Compound	Space group	Theory	Remark	Result
Fe3Ni2	C2/m	PBEsol	-	total magnetic moment 8.82 μB per formula unit
CsBa2Ta3O10	#38	r2SCAN	-	total magnetic moment 0.00 μB per formula unit
Nb8MoC8	#162	PBEsol	-	magnetic moment per formula unit 0.00 μB
NaSr15Ir8Ta8O48	#1	r2SCAN	-	net moment per formula unit 0.00 μB
RuAg	#166	PBE	doubtful; another spin order may be lower	magnetic moment per formula unit 0.87 μB
FeNi4	Immm	HSE06	-	net magnetic moment 6.55 μB per formula unit
pyrochlore Bi2Ti2O7	-	r2SCAN+rVV10	-	total spin moment per formula unit 0.00 μB
NaSnTa2S4	#166	optB86b-vdW	-	total spin moment 0.00 μB/formula unit
LiLa2LuSi2O8F2	#4	r2SCAN	-	total spin moment per formula unit 0.00 μB
DyCuS2	P3m1	vdW-DF3-opt2	4f moments left out	total magnetic moment 0.00 μB/formula unit
FeO(OH)2	#1	r2SCAN+U	-	total spin moment 0.00 μB/formula unit
NaF	#194	r2SCAN	-	magnetic moment per formula unit 0.00 μB
Li3AlW2O9	#158	r2SCAN	-	total spin moment 0.00 μB per formula unit
Sr2Zr5N8	#8	r2SCAN	-	magnetic moment 0.00 μB/formula unit
HfCo2Si2	#139	r2SCAN	-	net moment 0.00 μB/formula unit
Li5Fe5Si7O24	P1	r2SCAN+U	-	total spin moment 5.00 μB per formula unit